Calculated properties

## Tl2HgSnTe4 (I-42m)
MACE-MPA-0 (machine-learned potential) results
unit cell volume: 561.0 Å³
number of formula units Z: 2

## TaNb (P4/nmm)
DFT-r2SCAN results
unit cell volume: 72.08 Å³
number of atoms in the cell: 4
volume per atom: 18.02 Å³

## RbSrHgBi (F-43m)
r2SCAN+rVV10 results
unit cell volume: 565.9 Å³
number of formula units Z: 4
volume per atom: 35.37 Å³

## RhNiAl2 (P4/mmm)
PET-OMat-S (machine-learned potential) results
unit cell volume (Z = 1): 51.26 Å³

## Zr3Si4C7 (R3m)
DFT-r2SCAN results
unit cell volume (hexagonal axes, 42 atoms): 540.2 Å³

## LiBeBi (P63mc)
PET-OMAD-S+D3(BJ) (machine-learned potential) results
unit cell volume (Z = 2): 102.3 Å³
volume per atom: 17.05 Å³

## Cd3HgSe4 (P-43m)
DFT-PBE results
unit cell volume (8 atoms): 240.5 Å³

## SiO2 (silicon dioxide) (P6322)
DFT-HSE06 results
unit cell volume: 191.1 Å³
number of formula units Z: 4

## LiPr2SbO6 (P21/c)
DFT-r2SCAN results
unit cell volume (20 atoms): 254.2 Å³

## IrCuAl6 (P4/mmm)
DFT-r2SCAN results
unit cell volume (8 atoms): 115.0 Å³

## PbAuF5 (C2/c)
r2SCAN+rVV10 results
unit cell volume (28 atoms): 465.1 Å³
volume per atom: 16.61 Å³

## Ba2HfZrF12 (C222)
DFT-HSE06 results
unit cell volume: 480.1 Å³
number of formula units Z: 2

## PbIBr (lead bromide iodide) (Pnma)
r2SCAN+rVV10 results
unit cell volume: 392.8 Å³
number of atoms in the cell: 12

## NiSbAs (Pca21)
DFT-r2SCAN results
unit cell volume: 217.8 Å³
number of formula units Z: 4

## CaCd2Zn2Se5 (R3m)
DFT-PBEsol results
unit cell volume (hexagonal axes): 803.6 Å³
number of formula units Z: 3

## La3Cu3As4 (I-43d)
r2SCAN+rVV10 results
unit cell volume (Z = 4): 829.2 Å³

## ZrSe3 (zirconium triselenide) (P21/m)
SCAN results
unit cell volume: 197.6 Å³
number of atoms in the cell: 8
volume per atom: 24.70 Å³

## Ni3O2F4 (Pmn21)
PET-OMat-S (machine-learned potential) results
remark: not the ground state
unit cell volume: 201.8 Å³
number of atoms in the cell: 18

## Ag3TaSe4 (P-43m)
r2SCANh results
unit cell volume (Z = 1): 243.8 Å³

## MgTiBr6 (R-3)
vdW-DF3-opt1 results
unit cell volume (hexagonal axes): 624.2 Å³
number of atoms in the cell: 24

## kotulskite (palladium monotelluride) (P63/mmc)
rev-vdW-DF2 results
unit cell volume (Z = 2): 86.84 Å³
volume per atom: 21.71 Å³

## LaAuCuGa2 (P4/nmm)
DFT-PBEsol results
unit cell volume: 189.3 Å³
number of atoms in the cell: 10

## Cd6S2Te3Se (P1)
SevenNet-l3i5+D3(BJ) (machine-learned potential) results
unit cell volume: 362.6 Å³
number of atoms in the cell: 12
volume per atom: 30.22 Å³

## SiGe7 (P-43m)
GFN1-xTB (tight binding) results
unit cell volume: 192.1 Å³
number of atoms in the cell: 8

## TaMoS3Te (P3m1)
optB88-vdW results
unit cell volume (Z = 1): 126.0 Å³

## Li2Al (Cmcm)
DFT-HSE06 results
unit cell volume: 198.3 Å³
number of atoms in the cell: 12

## TiRu2Ag (Fm-3m)
DFT-PBEsol results
unit cell volume (Z = 4): 234.9 Å³

## CsRbPtI6 (F-43m)
SevenNet-0+D3(BJ) (machine-learned potential) results
unit cell volume (36 atoms): 1412 Å³
volume per atom: 39.22 Å³

## NiAs-type titanium(II) sulfide
DFT (LDA) results
unit cell volume (4 atoms): 55.78 Å³
volume per atom: 13.95 Å³

## Ba2Ag3Ga (Pmm2)
DFT-PBEsol results
unit cell volume (Z = 1): 167.1 Å³

## Cu2ZnSiSe4 (copper zinc silicon selenide) (Pmn21)
rVV10 results
unit cell volume: 356.7 Å³
number of atoms in the cell: 16

## CrIr2Zn (P4/mmm)
DFT-r2SCAN results
unit cell volume: 54.36 Å³
number of atoms in the cell: 4
volume per atom: 13.59 Å³